Computed values

DFT (r2SCAN) gives Pt₂AgIn (P4/mmm) an elastic modulus c11 of 229 GPa, an elastic modulus c12 of 136 GPa, an elastic modulus c13 of 152 GPa, an elastic modulus c33 of 227 GPa, an elastic modulus c44 of 73.4 GPa and an elastic modulus c66 of 75.2 GPa.

DFT (r2SCAN) predicts that neutral Vac_{Ti} in Ti₃B₄ (Immm) (4j site at (0.5, 0, 0.19), Ti-rich conditions) has an E_form of 5.13 eV.

hybrid DFT (HSE06) gives Ag₄CuF₇ (C2/m) a calculated E_g (one spin channel) of 2.75 eV.

DFT (PBE) gives Cs2Hg3I8 (Cm) (remark: it relaxed far from the starting structure) an E_form of -0.73 eV atom⁻¹.

DFT (r2SCAN) predicts that Hf₁₁N₁₂ (Cmcm) (spin-restricted) has a volume of 11.7 A^3/atom.

DFT (r2SCAN) predicts that FeCo6 (I4/mmm) has a minimum Co–Co interatomic distance of 2.42 Å and a closest Fe–Co contact distance of 2.44 Å.

DFT (r2SCAN) gives RuRh36Sn23 (R3) a modulus of rigidity of 49 GPa and a modulus of elasticity in tension of 134 GPa.

DFT (r2SCAN) predicts that Ca₂FeIr₄Si₃ (P4̄m2) has a plasma frequency ω_p of 2.17 eV, a square root of the mean-square Fermi velocity of 3.08 ×10⁵ m/s, a ρλ of 36.2 ×10⁻¹⁶ Ω m², a smallest principal plasma frequency of 1.94 eV, a maximum Drude plasma frequency of 2.27 eV and a product of resistivity and electron mean free path along the most favourable axis of 32.1 ×10⁻¹⁶ Ω m².

MACE-MPA-0 (machine-learned potential) predicts that NbMoC₂ (P6̄m2) has a B_0 of 369 GPa.

DFT (r2SCAN) predicts that Ag2Sn (Cmcm) has a density of electronic states g(E) within roughly 0.2 eV on either side of the Fermi level of 0.242 states/eV per atom, an unscreened plasma energy averaged over polarisation directions of 6.310 eV and a direction-averaged resistivity scaling figure of merit (ρ_0λ) of 14.21 10⁻¹⁶ Ω m².

hybrid DFT (HSE06) predicts that a nearest-neighbor P_{Si}–P_{Si} pair in beta-Si₃N₄ (remark: some electrons of P_Si–P_Si(-4) may be the host's own; P_Si–P_Si(-4) may not be converged; P_Si–P_Si(-6) may not be converged; some electrons of P_Si–P_Si(-6) may be the host's own) has an ε(6−/4−) − E_v of 5.64 eV and an E_c − ε(6−/4−) of 0.14 eV.

r2SCAN+rVV10 with HSE06 band edges gives the cubic AgCl(100)/monoclinic Li₃TaO₄(001) heterojunction a valence-band offset (AgCl minus Li₃TaO₄) of 1.54 eV and a conduction-band offset (AgCl minus Li₃TaO₄) of -2.26 eV.

r2SCAN+U shifted to the HSE06 gap predicts that RaLa₂Cr₂TiO₉ (Cmmm) has a refractive index along the a axis at 589 nm of 2.33, a refractive index at 589 nm for light polarized along b of 2.36 and a refractive index along the c axis at 589 nm of 2.32.

DFT (r2SCAN) gives Zr4Pt (I4/mmm) a plasma frequency ω_p of 4.15 eV, a square root of the mean-square Fermi velocity of 3.86 ×10⁵ m/s, a ρλ of 11.9 ×10⁻¹⁶ Ω m², a smallest principal plasma frequency of 2.90 eV, a maximum Drude plasma frequency of 4.65 eV and a product of resistivity and electron mean free path along the most favourable axis of 9.71 ×10⁻¹⁶ Ω m².

r2SCAN+rVV10 gives neutral Vac_{Se} in 3R-MoSeS (μ_Se at the Se-rich limit) an unrelaxed E_form of 3.04 eV and a change in net magnetic moment of 0.0 μB.

DFT (r2SCAN) predicts that YPd₂Al₄ (Pnma) has a width of the hyperbolic frequency range of 0.00 eV and an absorptive part ε_2 of the interband dielectric function averaged from 800 to 2500 nm of 36.